{"compound": "C6Cs2KN6Rh", "space_group": "P21/c", "method": "DFT-r2SCAN", "averaged Cs self-IFC [N/m]": 21, "averaged K self-IFC [N/m]": 41, "averaged Rh self-IFC [N/m]": 563, "averaged C self-IFC [N/m]": 733, "averaged N self-IFC [N/m]": 620}
{"compound": "AgC2MgO6", "space_group": "P-1", "system": "at 300 K", "method": "DFT-r2SCAN", "lattice thermal conductivity along the a axis within a single 100 nm grain [W/(m K)]": 6.4, "κ_L ∥ b (within one 100 nm grain) [W/(m K)]": 4.8, "lattice thermal conductivity along the c axis within a single 100 nm grain [W/(m K)]": 4.5}
{"compound": "NbMoGe4", "space_group": "C2/m", "method": "DFT-r2SCAN", "minimum interatomic distance [Å]": 2.711}
{"compound": "TiVCrMn", "space_group": "P4mm", "method": "DFT-r2SCAN", "real part of the relative permittivity at 633 nm": 7.2, "imaginary part of the dielectric function at 633 nm": 16}
{"compound": "ammonium beryllium phosphate(010) surface", "space_group": "Pna21", "system": "outermost layer H, subsurface O, H and N, from the bulk band edges", "method": "DFT-HSE06", "E_vac − E_CBM [eV]": 0.44}
{"compound": "magnesium chromate", "space_group": "Cmcm", "system": "holes in the valence band", "method": "HSE06 + spin-orbit coupling", "900 K Seebeck coefficient when doped to 1e+18 carriers per cubic centimeter [μV K⁻¹]": 794, "900 K Seebeck coefficient when doped to 1e+19 carriers per cubic centimeter [μV K⁻¹]": 596, "900 K Seebeck coefficient when doped to 1e+20 carriers per cubic centimeter [μV K⁻¹]": 398, "900 K Seebeck coefficient when doped to 1e+21 carriers per cubic centimeter [μV K⁻¹]": 210}
{"compound": "RhGeTe", "space_group": "Pbca", "method": "DFT-r2SCAN", "number of 4d electrons per rhodium atom in filled states": 8.3, "occupied Rh 4d band center relative to the valence band maximum [eV]": -2.63, "number of 4s electrons per germanium atom in filled states": 1.5, "occupied Ge 4s band center relative to the valence band maximum [eV]": -8.13, "number of 4p electrons per germanium atom in filled states": 2.5, "occupied Ge 4p band center relative to the valence band maximum [eV]": -3.09}
{"compound": "Ca3GeS2", "space_group": "Cmcm", "method": "DFT-r2SCAN", "volume [Å³ per atom]": 23.7}
{"compound": "In3Ni3Rh3ScY2", "space_group": "Imm2", "system": "+0.5% biaxial strain in the (010) plane", "method": "r2SCAN+rVV10", "average DOS within approximately ±0.4 eV of the Fermi level [states/eV per atom]": 0.633, "elastic strain energy [meV atom⁻¹]": 0.552, "average in-plane normal stress (+ tensile, − compressive) [GPa]": 1.009}
{"compound": "Cs3InSe3", "space_group": "C2/m", "method": "r2SCAN+rVV10", "mean Bader charge on cesium atoms [e]": 0.78, "mean Bader charge on indium atoms [e]": 1.07, "mean Bader charge on selenium atoms [e]": -1.14}
{"compound": "Lu2MgO4", "space_group": "Cmce", "method": "optB88-vdW", "electron effective mass m* [m0]": 0.37}
{"compound": "Al4IrLaPd2", "space_group": "R-3m", "method": "DFT-r2SCAN", "first-neighbor distance r(Ir–Al) [Å]": 2.55, "first-neighbor distance r(Pd–Al) [Å]": 2.57, "first-neighbor distance r(La–Al) [Å]": 3.22}
{"compound": "O5Sc2Ti", "space_group": "Cmcm", "system": "n-type carriers", "method": "HSE06 + spin-orbit coupling", "300 K Seebeck coefficient when doped to 1e+18 carriers per cubic centimeter [μV K⁻¹]": -778, "300 K Seebeck coefficient when doped to 1e+19 carriers per cubic centimeter [μV K⁻¹]": -580, "300 K Seebeck coefficient when doped to 1e+20 carriers per cubic centimeter [μV K⁻¹]": -382, "300 K Seebeck coefficient when doped to 1e+21 carriers per cubic centimeter [μV K⁻¹]": -194}
{"compound": "lanthanum chromite", "space_group": "R-3c", "method": "r2SCAN+U", "mean Bader charge on lanthanum atoms [e]": 2.14, "mean Bader charge on chromium atoms [e]": 1.86, "mean Bader charge on oxygen atoms [e]": -1.33}
{"compound": "Ca5Nb4O15", "space_group": "P-3m1", "method": "DFT-r2SCAN", "volume [Å³ per atom]": 12.7}
{"compound": "Mg5Se4S", "space_group": "I-4", "system": "(120) surface", "method": "DFT-r2SCAN", "E_vac − E_VBM [eV]": 6.37}